First-principles data

Pnma TiB(001) on Fd-3m ZnGa2O4(100) | r²SCAN+rVV10 with HSE06 band edges (remark: this method failed a lab check: a barrier's change between two metals on one substrate) | Schottky barrier height for electrons 0.30 eV | Schottky barrier height for holes 4.12 eV